cubic Na2S, Ca replacing Na (Ca_Na), in the growth limit that most favours this defect by r2SCAN with HSE06 band edges → defect formation energy E^f for a mid-gap Fermi level -0.49 eV
MgTa3S6 (space group P6322) by r2SCAN → electronic density of states at the Fermi level N(EF) 0.30 per eV per atom
YPd2Sn (space group Pnma) by r2SCAN → formation energy -0.86 eV/atom
BaAg6Mg2Ge4O12 (space group C2/m) by r2SCAN → shear modulus 52 GPa, Young modulus 137 GPa